formula; symmetry; method; remark; result
ordered GaSe0.5S0.5; P3m1, #156; MACE-MPA-0+D3(BJ) (machine-learned potential); -; "unit cell volume 375.2 Å³; number of atoms in the cell 16; volume per atom 23.45 Å³"
KHoS2; R-3m, #166; r2SCAN meta-GGA; -; unit cell volume (hexagonal axes, Z = 3) 305.9 Å³
YNiAl2; Cmcm, #63; vdW-DF2; -; unit cell volume (16 atoms) 298.6 Å³
MgTe2O5; C2/c, #15; MS1; -; unit cell volume (32 atoms) 462.3 Å³
TiMoN; I41md; DFT (PBEsol); -; unit cell volume (12 atoms) 141.9 Å³
IrSbO3; R-3, #148; r²SCAN+rVV10; -; "unit cell volume (hexagonal axes, Z = 6) 450.0 Å³; volume per atom 15.00 Å³"
body-centered cubic Nb; -; vdW-DF-cx; -; "unit cell volume (2 atoms) 35.18 Å³; volume per atom 17.59 Å³"
monoclinic AlNbO4; -; DFT (PBE); -; unit cell volume (Z = 4) 289.3 Å³
CdZn2S2Te; P3m1; Stillinger-Weber (force field); -; "unit cell volume 289.5 Å³; number of atoms in the cell 12"
Mn2Co3Ga; Cmmm, #65; r2SCAN meta-GGA; -; unit cell volume (24 atoms) 283.2 Å³
PbBeGeO4; R3, #146; r2SCAN meta-GGA; -; unit cell volume (hexagonal axes, Z = 3) 290.2 Å³
CdTi2C; R3m, #160; HSE06 hybrid DFT; -; "unit cell volume (hexagonal axes) 178.5 Å³; number of formula units Z 3; volume per atom 14.88 Å³"
MgZrSe3; Fddd; r²SCAN+rVV10; -; "unit cell volume 1907 Å³; number of formula units Z 16"
CaPdF4; I4/mcm; r2SCAN meta-GGA; -; unit cell volume (Z = 4) 321.8 Å³
NbCoSi; P4/nmm; r2SCAN meta-GGA; -; "unit cell volume 80.12 Å³; number of formula units Z 2"
ZrSiO4; P-3m1, #164; DFT (PBE); doubtful; "unit cell volume 275.5 Å³; number of atoms in the cell 12"
Mo3W2Ru; P4/mmm; SevenNet-0 (machine-learned potential); -; unit cell volume (Z = 1) 94.66 Å³
CuAlSn2O6; R3, #146; OFR2; -; "unit cell volume (hexagonal axes) 327.6 Å³; number of atoms in the cell 30"
inverse Heusler Mn2CoSi; -; HISS; doubtful; unit cell volume (Z = 4) 204.1 Å³
C32H34N2O2Te2; P-1, #2; rVV10; -; "unit cell volume (Z = 1) 664.1 Å³; volume per atom 9.223 Å³"
Sr2GeO4; I4/mmm, #139; rigid-ion Morse (force field); -; unit cell volume (14 atoms) 184.0 Å³
B2 MgAu; -; r²SCAN+D3(BJ); -; "unit cell volume 34.36 Å³; number of formula units Z 1; volume per atom 17.18 Å³"
LiAuCr2O4; P-3m1, #164; r²SCAN+U; -; "unit cell volume 82.72 Å³; number of formula units Z 1; volume per atom 10.34 Å³"
Nb3VMoC5; Cm, #8; r2SCAN meta-GGA; -; "unit cell volume 213.2 Å³; number of formula units Z 2"
Ba5Pt2Zn5; C2/m, #12; r2SCAN meta-GGA; -; "unit cell volume 749.8 Å³; number of formula units Z 2"
Cu2InAlO4; P-3m1; r2SCAN meta-GGA; -; "unit cell volume 94.01 Å³; number of formula units Z 1"
Ce3Si2S8Cl; C2/c, #15; r2SCAN meta-GGA; -; "unit cell volume 1331 Å³; number of formula units Z 4; volume per atom 23.77 Å³"
Mg2Ag3Au2; C2/m, #12; r2SCAN meta-GGA; -; unit cell volume (Z = 2) 244.0 Å³
TiSe2; R-3m, #166; r²SCAN+D3(BJ); -; "unit cell volume (hexagonal axes) 215.1 Å³; number of atoms in the cell 9; volume per atom 23.90 Å³"
ordered Ge0.25Si0.75; P-4m2, #115; LAK; -; "unit cell volume 84.89 Å³; number of atoms in the cell 4"
FeOCl; Pmmn, #59; r²SCAN+rVV10; -; "unit cell volume 96.90 Å³; number of formula units Z 2"
Nb2SiN; P4/mmm, #123; PET-OMAD-S (machine-learned potential); -; "unit cell volume (Z = 1) 54.79 Å³; volume per atom 13.70 Å³"